formula	space group	case	functional	remark	result
ordered In₀.₁₂₅Ga₀.₈₇₅As	F-43m	As_{Ga} defect, at (x, y, z) = (0.0, 0.25, 0.25), Wyckoff 24g	r2SCAN with HSE06 band edges	further charges may be stable	zero-phonon line (ZPL) for hole capture at q = 0 0.61 eV; structural relaxation energy after a defect of charge 0 captures a hole 0.13 eV; average phonon energy for hole capture in charge state 0 23 meV; lower bound on the HR factor for hole capture at charge 0 5.7; classical activation energy for non-radiative capture of a hole by the defect with charge 0 0.44 eV; free-to-bound emission peak (radiative hole capture, initial q = 0) 0.48 eV
BaMg₃(CO₃)₄	R32	v_{O} defect, at (0.01, 0.22, 0.2), Wyckoff 18f	r2SCAN with HSE06 band edges	further charges may be stable	ZPL position for electron capture by a center of charge +2 3.93 eV; configuration-coordinate crossing-point barrier for electron capture by the +2 charge state 0.08 eV
BaSi6ON8	Imm2	Ba vacancy	r2SCAN with HSE06 band edges	-	ZPL position for electron capture by a center of charge -1 3.93 eV; reorganisation energy λ for electron capture by a centre of charge -1 0.92 eV; mean energy of the phonons coupled to electron capture by a center of charge -1 89 meV; S (Huang–Rhys, lower bound) for e⁻ capture at q = -1 10.3; configuration-coordinate crossing-point barrier for electron capture by the -1 charge state 2.46 eV; photoluminescence peak energy for radiative recombination of a conduction-band electron with the defect in charge state -1 3.01 eV
La₃CuSiSe₇	P6₃	v_{Se} defect, 6c position, (x, y, z) = (0.11, 0.58, 0.73)	r2SCAN+rVV10 with HSE06 band edges	further charges may be stable	ZPL position for electron capture by a center of charge +2 1.28 eV; reorganisation energy λ for electron capture by a centre of charge +2 0.93 eV; mean energy of the phonons coupled to electron capture by a center of charge +2 8 meV; S (Huang–Rhys, lower bound) for e⁻ capture at q = +2 122.4; configuration-coordinate crossing-point barrier for electron capture by the +2 charge state 0.03 eV
Ca₂HfZrO₆	P2₁/c	v_{O} defect, Wyckoff 4e, x = 0.35, y = 0.04, z = 0.25	r2SCAN with HSE06 band edges	further charges may be stable	zero-phonon line (ZPL) for hole capture at q = +1 3.57 eV; average phonon energy for hole capture in charge state +1 53 meV; free-to-bound emission peak (radiative hole capture, initial q = +1) 2.44 eV
BaZn(CO₃)F₂	P6₃/m	S_{F} defect	r2SCAN with HSE06 band edges	further charges may be stable	ZPL position for electron capture by a center of charge 0 4.10 eV; reorganisation energy λ for electron capture by a centre of charge 0 1.18 eV; mean energy of the phonons coupled to electron capture by a center of charge 0 46 meV; S (Huang–Rhys, lower bound) for e⁻ capture at q = 0 25.6; configuration-coordinate crossing-point barrier for electron capture by the 0 charge state 1.82 eV; photoluminescence peak energy for radiative recombination of a conduction-band electron with the defect in charge state 0 2.93 eV
Ti₃O₃N₂	Cm	Tiᵢ defect	r2SCAN with HSE06 band edges	-	zero-phonon line (ZPL) for hole capture at q = +3 2.00 eV; structural relaxation energy after a defect of charge +3 captures a hole 0.50 eV; average phonon energy for hole capture in charge state +3 73 meV; lower bound on the HR factor for hole capture at charge +3 6.9; classical activation energy for non-radiative capture of a hole by the defect with charge +3 1.11 eV; free-to-bound emission peak (radiative hole capture, initial q = +3) 1.50 eV
SrAu₂O₄	I4₁/a	Co_{Sr} defect	r2SCAN with HSE06 band edges	-	ZPL position for electron capture by a center of charge +1 2.40 eV; reorganisation energy λ for electron capture by a centre of charge +1 0.23 eV; mean energy of the phonons coupled to electron capture by a center of charge +1 51 meV; S (Huang–Rhys, lower bound) for e⁻ capture at q = +1 4.5; configuration-coordinate crossing-point barrier for electron capture by the +1 charge state 5.03 eV; photoluminescence peak energy for radiative recombination of a conduction-band electron with the defect in charge state +1 2.17 eV
HgBeS₂	I-42d	S_{Hg} defect	r2SCAN with HSE06 band edges	-	zero-phonon line (ZPL) for hole capture at q = -1 1.73 eV; structural relaxation energy after a defect of charge -1 captures a hole 0.93 eV; average phonon energy for hole capture in charge state -1 21 meV; lower bound on the HR factor for hole capture at charge -1 43.8; classical activation energy for non-radiative capture of a hole by the defect with charge -1 0.17 eV; free-to-bound emission peak (radiative hole capture, initial q = -1) 0.80 eV
HgPbP14	Pnma	Hg vacancy	r2SCAN with HSE06 band edges	further charges may be stable	ZPL position for electron capture by a center of charge 0 1.07 eV; reorganisation energy λ for electron capture by a centre of charge 0 0.55 eV; mean energy of the phonons coupled to electron capture by a center of charge 0 17 meV; S (Huang–Rhys, lower bound) for e⁻ capture at q = 0 31.9; configuration-coordinate crossing-point barrier for electron capture by the 0 charge state 0.13 eV; photoluminescence peak energy for radiative recombination of a conduction-band electron with the defect in charge state 0 0.53 eV
wurtzite CdSe	P63mc	Ag on Cd's site	HSE	further charges may be stable	ZPL position for electron capture by a center of charge 0 1.16 eV; reorganisation energy λ for electron capture by a centre of charge 0 0.15 eV; photoluminescence peak energy for radiative recombination of a conduction-band electron with the defect in charge state 0 1.01 eV; spectral width of the emission at room temperature (e⁻ capture, initial q = 0) 0.21 eV
Be₂SnGeAs₄	I-4	Fe_{Sn} defect	r2SCAN with HSE06 band edges	further charges may be stable	zero-phonon line (ZPL) for hole capture at q = -2 1.02 eV; structural relaxation energy after a defect of charge -2 captures a hole 0.04 eV; free-to-bound emission peak (radiative hole capture, initial q = -2) 0.98 eV; spectral width of the emission at room temperature (h⁺ capture, initial q = -2) 0.11 eV
monoclinic lanthanum dititanate	-	Zr_{La} defect, on the 2a site, fractional coordinates 0.28, 0.1, 0.61	HSE	-	zero-phonon line (ZPL) for hole capture at q = 0 3.86 eV; structural relaxation energy after a defect of charge 0 captures a hole 1.06 eV; average phonon energy for hole capture in charge state 0 77 meV; lower bound on the HR factor for hole capture at charge 0 13.8; classical activation energy for non-radiative capture of a hole by the defect with charge 0 1.86 eV; free-to-bound emission peak (radiative hole capture, initial q = 0) 2.80 eV
MgCd4S5	I-4	S vacancy, site 2c at 0 0.5 0.25	r2SCAN+rVV10 with HSE06 band edges	-	zero-phonon line (ZPL) for hole capture at q = +1 1.71 eV; average phonon energy for hole capture in charge state +1 13 meV; classical activation energy for non-radiative capture of a hole by the defect with charge +1 0.09 eV
boron subphosphide	R-3m	S_{P} defect	r2SCAN with HSE06 band edges	-	zero-phonon line (ZPL) for hole capture at q = 0 1.74 eV; structural relaxation energy after a defect of charge 0 captures a hole 0.40 eV; average phonon energy for hole capture in charge state 0 39 meV; lower bound on the HR factor for hole capture at charge 0 10.2; classical activation energy for non-radiative capture of a hole by the defect with charge 0 1.12 eV; free-to-bound emission peak (radiative hole capture, initial q = 0) 1.34 eV
In3AlO6	R-3	Al on In's site	r2SCAN with HSE06 band edges	further charges may be stable	ZPL position for electron capture by a center of charge +1 2.58 eV; reorganisation energy λ for electron capture by a centre of charge +1 1.12 eV; mean energy of the phonons coupled to electron capture by a center of charge +1 57 meV; S (Huang–Rhys, lower bound) for e⁻ capture at q = +1 19.7; configuration-coordinate crossing-point barrier for electron capture by the +1 charge state 0.48 eV; photoluminescence peak energy for radiative recombination of a conduction-band electron with the defect in charge state +1 1.47 eV